Calculated properties

[PET-OMat-S (machine-learned potential)] C5Ge4Pb (space group No. 160): unit cell volume (hexagonal axes, Z = 3) = 403.4 Å³
[r2SCAN meta-GGA] AlSiTe3 (space group R-3): unit cell volume (hexagonal axes, 30 atoms) = 912.3 Å³
[vdW-DF2] As2Cd4I3 (space group No. 205): unit cell volume (72 atoms) = 2574 Å³
[rev-vdW-DF2] nickel chloride NiCl2 (space group No. 225): conventional cell volume = 220.6 Å³, number of formula units Z = 4
[DFT-LDA] rock-salt AlN: conventional cell volume (8 atoms) = 64.92 Å³, volume per atom = 8.114 Å³
[MACE-MPA-0 (machine-learned potential)] LiO8S2Y (space group No. 38): cell volume = 290.5 Å³, number of formula units Z = 2, volume per atom = 12.10 Å³
[r2SCAN meta-GGA] intermetallic Pt2ZnAl (space group No. 123): unit cell volume = 56.88 Å³, number of formula units Z = 1, volume per atom = 14.22 Å³
[PET-MAD-S 1.6 (machine-learned potential)] Pb3SeSn2Te4 (space group No. 44): volume of the conventional unit cell (20 atoms) = 661.2 Å³
[DFT-LDA] OPd4Se3 (space group No. 121): volume of the conventional unit cell = 285.6 Å³, number of formula units Z = 2
[r2SCAN+U+rVV10] NiSnO3 (space group Pmn21): unit cell volume = 655.8 Å³, number of atoms in the cell = 60, volume per atom = 10.93 Å³
[r2SCAN meta-GGA] titanium nitride Ti4N3 (space group No. 65): unit cell volume = 150.1 Å³, number of atoms in the cell = 14, volume per atom = 10.72 Å³
[r2SCAN+rVV10] wurtzite BeO (space group P63mc): cell volume V (Z = 2) = 27.40 Å³, volume per atom = 6.851 Å³